Simulation summary

With DFT-r2SCAN, we obtain for tetragonal N5ScTi4 (space group I4/mmm) (spin-orbit: if heavy) a logarithmic mean energy of the phonons that couple in r2SCAN, with any correction for spin-orbit coupling of 31.3 meV, a London penetration depth without defects in r2SCAN, with any correction for spin-orbit coupling of 40 nm, a coherence length without defects in r2SCAN, with any correction for spin-orbit coupling of 41 nm, a spread of the superconducting gap over the Fermi surface in r2SCAN, with any correction for spin-orbit coupling of 48 % and a product of λ and the phonons' mean square energy in r2SCAN, with any correction for spin-orbit coupling of 1225 meV².